At the DFT (r2SCAN) level, K2Ga2Sn (space group I4/mmm) shows a wavelength at the reflectance minimum of 520 nm and a reflectance at the local minimum of the reflection spectrum of 43 %. According to r²SCAN+rVV10, the chalcopyrite ZnGeSb2(001) surface (remark: may be polar) has a surface energy σ of 0.77 J/m^2. At the DD-RSH-CAM level, silicon substituting for aluminum in CuAu-I Ga0.5Al0.5As shows a trap level E_t − E_v (+1/0) of 1.99 eV and a trap depth E_c − E_t (+1/0) of 0.02 eV. According to DFT (r2SCAN), LaPt (space group Cmcm) has a phonon contribution to the Helmholtz free energy (T = 50 K) of 14 meV atom⁻¹, a phonon contribution to the Helmholtz free energy (T = 100 K) of 5 meV atom⁻¹, a phonon contribution to the Helmholtz free energy (T = 200 K) of -29 meV atom⁻¹, a phonon contribution to the Helmholtz free energy (T = 298 K) of -75 meV atom⁻¹, a phonon contribution to the Helmholtz free energy (T = 600 K) of -259 meV atom⁻¹ and a phonon contribution to the Helmholtz free energy (T = 1000 K) of -565 meV atom⁻¹. At the r²SCAN+rVV10 level, BiSc3Te2 (space group Immm) shows a computed band gap of 0.00 eV. At the r²SCAN+rVV10 level, CsYInTe3 (space group P21/m) shows a principal component of the electric field gradient at the cesium site of -5.06 ×10²¹ V/m², an EFG asymmetry parameter η at the Cs site of 0.31, a Cs NQCC (absolute value) of 0.420 MHz, a maximum cesium nuclear quadrupole resonance (NQR) frequency of 0.089 MHz, a principal component of the electric field gradient at the yttrium site of -1.37 ×10²¹ V/m² and an EFG asymmetry parameter η at the Y site of 0.52. At the r²SCAN+rVV10 level, a film of cubic NbC(100) on cubic NbN(100) shows a separation work of 3.22 J/m^2, a minimum interfacial distance of 2.24 Å and a ΔΦ (film relative to the substrate) of 0.430 eV. At the DFT (r2SCAN) level, the Ta2Si/Si(111) interface, with C segregated at the interface shows an energy per unit interface area of 1.52 J/m^2. According to r²SCAN+U shifted to the HSE06 gap, SrV(BO3)2 (space group P-1) has a long-wavelength refractive index of 1.90, a high-frequency relative permittivity of 3.60, an index of refraction n for 589 nm light of 1.95, a long-wavelength Δn of 0.222, a Δn at 589 nm of 0.256 and an Abbe number V_d of 23. At the DFT (r2SCAN) level, V4NO (space group I41md) shows a formation energy of -1.17 eV/atom. At the r²SCAN+rVV10 level, SrCa3Te4 (space group Cmmm) (at 300 K) shows a wavenumber below which modes carry 50% of the heat in a polycrystal with 100 nm grains of 61 cm⁻¹ and a wavenumber below which modes carry 90% of the heat in a polycrystal with 100 nm grains of 100 cm⁻¹. At the r²SCAN+SOC level, ZnGeAsP (space group Cc) shows an undoped Seebeck coefficient at 600 K of -298 μV K⁻¹ and an undoped Seebeck coefficient at 900 K of -186 μV K⁻¹.